At the MACE-MPA-0 (machine-learned potential) level, rhombohedral TiTa$_2$NbCo$_8$ (R3m) shows a cell volume V (hexagonal axes) of 456.8 Å³ and a number of atoms in the cell of 36.
At the DFT-r2SCAN level, orthorhombic CaAl$_2$O$_4$ (Cmcm) shows a unit cell volume of 265.2 Å³ and a number of formula units Z of 4.